{"formula": "trigonal SiTe2(0001)/hexagonal BN(0001) interface", "xc": "r2SCAN+rVV10", "remark": "this method failed a lab check: work of separation", "work of separation [J/m2]": 0.306}
{"formula": "K3GeO3(NH2)", "sg": "P-1", "xc": "r2SCAN", "K 3p orbital occupancy per atom": 6.0, "centroid of the occupied K 3p PDOS (E_VBM = 0) [eV]": -12.10, "Ge 4s orbital occupancy per atom": 0.6, "centroid of the occupied Ge 4s PDOS (E_VBM = 0) [eV]": -6.20, "Ge 4p orbital occupancy per atom": 1.1, "centroid of the occupied Ge 4p PDOS (E_VBM = 0) [eV]": -2.90}
{"formula": "Mn3Co3Ga2", "sg": "Pmmm", "xc": "r2SCAN", "volume per atom [Å³/atom]": 12.8}
{"formula": "SrCaY2S4", "sg": "P2/m, monoclinic", "xc": "r2SCAN", "unscreened Drude plasma energy [eV]": 4.51, "lowest principal unscreened plasma frequency [eV]": 3.79, "lowest volume plasmon energy E_p [eV]": 2.19, "width Δ(ħω) of the transparency band above the plasmon [eV]": 1.77, "−ε_1/ε_2 at 633 nm": 1.0, "solar absorptance α_s (opaque) [%]": 47}